MS1 gives Mo4Ir (space group I4/m) a heat of formation of 0.1 eV per atom. r2SCAN shifted to the HSE06 gap gives Sr2P6O17 (space group P2_1) a direct optical absorption onset E_onset at 1 μm⁻¹ of 8.17 eV, a computed optical absorption onset relative to Eg of 0.68 eV, a direct optical absorption onset E_onset at 10 μm⁻¹ of 9.23 eV, a direct-transition absorption coefficient α(589 nm) of 0.00 per μm and a photovoltaic efficiency limit of a 0.5 μm film from direct optical transitions of 0.0 %. r2SCAN gives Ta2Se3 (space group C2/m) a hydrostatic bulk modulus of 50.1 GPa. BEEF-vdW gives SiBiSe3 (space group R-3) a bulk modulus B0 of 18 GPa. HSE06 gives Y2W (space group I4/mmm) (at 2 GPa) (remark: without LO-TO splitting) a highest phonon wavenumber at q = 0 (without LO–TO splitting) of 186 cm⁻¹. r2SCAN gives K3Si(NO3)F6 (space group P6_3/mmc) an ε(0) of 6. r2SCAN gives CsCuCdSe2 (space group Cmme) an atomic volume of 30 A^3/atom. r2SCAN+U+rVV10 gives KV2Br8 (space group C2/m) a potassium electric field gradient (Vzz) of -1.28 ×10²¹ V/m², an EFG asymmetry parameter η at the K site of 0.20, a size of the K NMR quadrupolar coupling CQ of 1.87 MHz, a highest K NQR frequency of 0.941 MHz, a vanadium electric field gradient (Vzz) of -3.90 ×10²¹ V/m² and an EFG asymmetry parameter η at the V site of 0.24. r2SCAN predicts that ordered Ga0.25Al0.75B (space group R-3m) has a computed E_gap of 0.0 eV. r2SCAN predicts that SnZnSe2 (space group P4/mmm) has an atomic volume of 23 A^3/atom. DD-r2SCANH gives LiSnN (space group P6_3mc) a computed minimum direct band gap of 2.576 eV. r2SCAN predicts that Pd5Se2 (space group C2/c) has a crystal density of 9.97 g/cc, an energy above the convex hull of competing phases of 38 meV atom⁻¹, a cohesive energy (E_coh) of 3.85 eV per atom and a total DOS at the Fermi energy of 0.52 per eV per atom. HSE06+SOC predicts that electrons in SrCaMgF6 (space group P-31c) has a S at carrier concentration 1e+18 cm⁻³ and T = 600 K of -506 uV/K, a S at carrier concentration 1e+19 cm⁻³ and T = 600 K of -310 uV/K and a S at carrier concentration 1e+20 cm⁻³ and T = 600 K of -136 uV/K. r2SCAN gives Pr3UO6Cl3 (space group P6_3/m) (temperature: 600 K) an a-axis phonon thermal conductivity κph of 0.82 W m⁻¹ K⁻¹, a lattice thermal conductivity along [010] of 0.82 W m⁻¹ K⁻¹ and a lattice thermal conductivity along the c axis of 1.7 W m⁻¹ K⁻¹. HSE06 predicts that substitutional Rh on the Zr site (Rh_Zr) in ZrO2 (space group P4_2/nmc) (remark: further charges may be stable) has a zero-phonon line energy E_ZPL for capture of an electron by the defect with charge 0 of 3.28 eV, a relaxation energy for electron capture in charge state 0 of 0.90 eV, a mean phonon energy of the q → q − 1 electron-capture transition with q = 0 of 78 meV, a lower bound on the HR factor for electron capture at charge 0 of 11.6, a classical barrier for nonradiative electron capture in the 0 charge state of 1.57 eV and an emission maximum assuming radiative electron capture by a center of charge 0 of 2.38 eV. r2SCAN gives ordered MgTe0.5S0.5 (space group Pna2_1) a clamped-ion dielectric permittivity ε(∞) of 4.52.